We ran PET-MAD-S 1.6 (machine-learned potential) on CaHfSb$_{2}$S$_{2}$ (P4mm) and found that its volume of the conventional unit cell is 138.2 Å³ and its number of formula units Z is 1.
When Cu$_{3}$Al (P6$_{3}$/mmc) is calculated with r2SCAN, the unit cell volume (Z = 2) is 96.51 Å³.
When rhombohedral perovskite LaAlO$_{3}$ is calculated with LAK, the conventional cell volume (hexagonal axes, 30 atoms) is 334.3 Å³.
When MoSiC2 (R3m) is calculated with PBEsol, the volume of the unit cell (hexagonal axes) is 137.6 Å³, the number of atoms in the cell is 12 and the volume per atom is 11.47 Å³.
When SnGe$_{7}$ (P-4m2) is calculated with MACE-MPA-0 (machine-learned potential), the volume of the conventional unit cell is 197.6 Å³ and the number of formula units Z is 1.
When Ca3SnF2 (Cmcm) is calculated with WC, the unit-cell volume (Z = 4) is 539.9 Å³.
We ran MS-PBEl on Ti5In (Cmmm) and found that its unit cell volume is 215.4 Å³ and its number of formula units Z is 2.
We ran HSE06 on KRbMnF$_{5}$ (Pmmm) and found that its unit cell volume is 149.5 Å³ and its number of atoms in the cell is 8.
We ran PBEsol on Ni3Au3InSn (Pmm2) and found that its cell volume is 133.1 Å³ and its number of atoms in the cell is 8.
When TbOsB$_{2}$ (Pnma) is calculated with r2SCAN, the volume of the unit cell (Z = 4) is 200.0 Å³.
When CoFePt$_{2}$ (I-4m2) is calculated with r2SCAN (remark: not the ground state), the volume of the conventional unit cell (8 atoms) is 109.9 Å³.
We ran r2SCAN on Nb$_{3}$Mo$_{9}$Mn$_{8}$C$_{4}$ (R32) and found that its volume of the unit cell (hexagonal axes) is 988.6 Å³ and its number of atoms in the cell is 72.
When Sr$_{6}$MgZn$_{5}$ (Cmmm) is calculated with r2SCAN, the unit cell volume (24 atoms) is 730.3 Å³ and the volume per atom is 30.43 Å³.
We ran HISS on MgCuInTe$_{3}$ (Cm) and found that its unit cell volume (Z = 2) is 376.2 Å³ and its volume per atom is 31.35 Å³.
We ran r2SCAN on ScIn$_{3}$S$_{6}$ (R3) and found that its volume of the conventional unit cell (hexagonal axes) is 661.5 Å³ and its number of formula units Z is 3.
We ran PET-OMat-S (machine-learned potential) on VTaNbC$_{3}$ (Imm2) and found that its unit-cell volume is 127.9 Å³ and its number of atoms in the cell is 12.